DFT results

Crystal, Space group, System, Functional, Remark, Result, lab value
Na2Zn2O3, P43212, -, r2SCAN meta-GGA, -, hole effective mass in the ab plane 2.9 m_e; hole effective mass along [001] 2.9 m_e, -
Rh2O3(II)-type Al2O3, -, "substitutional F impurity at the O site (F(O)), site 4c at 0 0.95 0.25, in the growth that favours it most", r²SCAN with HSE06 band edges, further charges may be stable, ΔEf(q = +1) with the Fermi energy at the VBM -3.77 eV, -
rhombohedral RuRh2PtGa4, R-3m, -, r2SCAN meta-GGA, -, Vzz at the Ru nucleus -1.96 ×10²¹ V/m²; asymmetry parameter of the electric field gradient at Ru 0.00; Ru quadrupolar coupling constant CQ (absolute value) 21.8 MHz; maximum ruthenium nuclear quadrupole resonance (NQR) frequency 6.53 MHz; Vzz at the Rh nucleus 0.51 ×10²¹ V/m²; asymmetry parameter of the electric field gradient at Rh 0.00, -
InSi, Cmcm, -, r²SCAN-L, -, density of states within about 0.4 eV of the Fermi energy 0.437 states/eV per atom, -
tetragonal BaAg2Ge2, I4/mmm, -, r2SCAN meta-GGA, -, ħΩ_p 5.2 eV; rms electron speed at EF 0.82 ×10⁶ m/s; DOS at EF summed over both spin channels 0.35 per eV per atom; electron–phonon coupling constant λ 0.39; transport e-ph coupling strength (λtr) 0.39; median phonon energy weighted by α_tr²F(ω)/ω 12 meV, -
Mg2Si2AsP3, C2, "Si vacancy, in the growth that favours it most", r²SCAN with HSE06 band edges, further charges may be stable, formation energy with the Fermi level at midgap 2.63 eV, -
trigonal Li5Ga4, P-3m1, -, r2SCAN meta-GGA, -, crystal density 3.91 g/cm³; formation energy with respect to competing phases -4 meV/atom; E_coh 2.50 eV/atom; Fermi-level density of states 0.13 per eV per atom, "density = 3.8 g/cm³ (trigonal, X-ray diffraction)"
VS2, I-4m2, -, HSE06 hybrid DFT, -, theoretical minimum direct band gap 0.48 eV, -
NdMg2 (100)/GdInO3 (10-10), -, -, r²SCAN+rVV10 with HSE06 band edges, this method failed a lab check: a barrier's change between two metals on one substrate; 4f levels left out, φBn 0.0279 eV; φBp 3.51 eV, -
orthorhombic CsMoO2(PO4), Fddd, -, r2SCAN meta-GGA, -, 2p-projected electron count per O site in the occupied bands 4.9; mean energy of the filled oxygen 2p states measured from the valence band edge -2.49 eV, -
tetragonal LiTlTe, P4/nmm, elements: metals, r²SCAN+rVV10, another defect is cheaper, lowest energy change on exchanging the positions of two dissimilar atoms 1.18 eV, -
hexagonal VZnGa, P63/mmc, at 6 GPa, r2SCAN meta-GGA, -, density of states within about 0.2 eV of the Fermi energy 0.564 states/eV per atom; electron spin polarization in an energy window around EF 15.36 %; largest single-site spin moment (m_max) 1.441 Bohr magnetons, -
CO2, R-3c, -, r²SCAN+rVV10, -, C–O nearest-neighbor distance 1.16 angstrom, -
"amorphous La–Al–O–N (34.9 at.% La, 7.7 at.% Al, 44.8 at.% O and 12.6 at.% N)", -, -, r2SCAN meta-GGA, a learned potential made the glass, static dielectric constant ε0 26.542, -
monoclinic Sc6Se5S, C2/m, -, r2SCAN meta-GGA, -, 3d-projected electron count per Sc site in the occupied bands 2.0; occupied Sc 3d band center relative to the Fermi level -3.13 eV; 4p-projected electron count per Se site in the occupied bands 4.8; occupied Se 4p band center relative to the Fermi level -4.90 eV; 3p-projected electron count per S site in the occupied bands 4.5; occupied S 3p band center relative to the Fermi level -6.04 eV, -
trigonal Mg2MnHgTe4, P3m1, -, r2SCAN meta-GGA, not the ground state, lowest zone-center optical phonon frequency (negative if imaginary) 21.74 cm-1, -
hexagonal BaGaGe, P-6m2, -, r2SCAN meta-GGA, -, λ at the reflectance dip 740 nm; reflectivity at the dip 33 %, -
rhombohedral HgGa4P4Se, R3m, P antisite on the Se site (P(Se)), HSE06 hybrid DFT, -, transition level ε(+/-) measured from the VBM 0.24 eV; transition level ε(+/-) measured down from the CBM 1.39 eV, -
CuMoFe2Pt4, P4/mmm, -0.75% biaxial strain in the (001) plane, PBEsol+DMFT, -, largest persistent d-electron local moment in the paramagnet 2.555 Bohr magnetons; largest instantaneous d-shell magnetic moment 2.791 Bohr magnetons, -
rhombohedral Pb4GeS4Se, R3m, -, DFT (PBEsol), -, volume 24.8 Å3/atom, -
rhombohedral AgLi2InF6, R3, on the lattice of NaLi2InF6, evGW0@r²SCAN, -, theoretical lowest direct band-gap energy E_dir 6.001 eV, -
Fe3Co3Rh2, Amm2, -, r2SCAN meta-GGA, -, shear modulus G 86 GPa; elastic modulus 225 GPa, -
monoclinic CuMnRhO6, C2/c, -, r²SCAN+U, -, Vzz at the Cu nucleus -17.3 ×10²¹ V/m²; asymmetry parameter of the electric field gradient at Cu 0.10; Cu quadrupolar coupling constant CQ (absolute value) 92.0 MHz; maximum copper nuclear quadrupole resonance (NQR) frequency 46.1 MHz; Vzz at the Mn nucleus 2.15 ×10²¹ V/m²; asymmetry parameter of the electric field gradient at Mn 0.15, -
tetragonal MgCoF4, I-42m, -, r²SCAN+U, -, Vzz at the Mg nucleus -1.46 ×10²¹ V/m²; asymmetry parameter of the electric field gradient at Mg 0.77; Mg quadrupolar coupling constant CQ (absolute value) 7.05 MHz; maximum magnesium nuclear quadrupole resonance (NQR) frequency 1.94 MHz; Vzz at the Co nucleus -6.61 ×10²¹ V/m²; asymmetry parameter of the electric field gradient at Co 0.39, -